Computed values

Formula; Symmetry; Case; Method; Remark; Result
Mg3HgS4; P-43m; S on Hg's site; r2SCAN with HSE06 band edges; -; "ε(2+/+) − E_v 0.45 eV; E_c − ε(2+/+) 2.53 eV; ε(+/0) − E_v 0.96 eV; E_c − ε(+/0) 2.02 eV; ε(0/-) − E_v 2.12 eV; E_c − ε(0/-) 0.86 eV"
Nb2Te; P4/nmm, #129; -; r2SCAN meta-GGA; the magnetic order is undecided; net spin moment 0.02 μB per atom
P3221 SiO2(10-10) on I41/amd ScPO4(110); -; -; r2SCAN+rVV10; -; shortest nearest-neighbour distance across the interface 1.68 Å
Cr2SiO5; P-1, #2; -; HSE06 hybrid DFT; -; computed energy band gap 4.39 eV
Ac2CoMnO6; Fm-3m, #225; -; r2SCAN+U; -; "unsigned quadrupole coupling constant (QCC) of Mn 0.064 MHz; position of the highest-frequency peak in the manganese NQR spectrum 0.019 MHz; V_zz at the Ac nucleus 1.43 ×10²¹ V/m²; electric field gradient asymmetry η at the actinium nucleus 0.00; V_zz at the O nucleus 7.05 ×10²¹ V/m²; electric field gradient asymmetry η at the oxygen nucleus 0.08"
Na2CuTaSe4; P-42m; (110) surface; r2SCAN meta-GGA; -; VBM depth below vacuum 4.73 eV
InAlAsSb; Pmm2; -; M06-SX; -; computed E_g (direct) 0.890 eV
Tl (0001)–Nb-terminated NbB2 (0001) (aluminium diboride structure) interface; -; -; r2SCAN+rVV10; -; "separation work 2.41 J/m2; min(W_sep, 2γ_metal) 0.94 J/m2; contact angle θ 0 deg; interlayer distance at the interface 2.50 Å"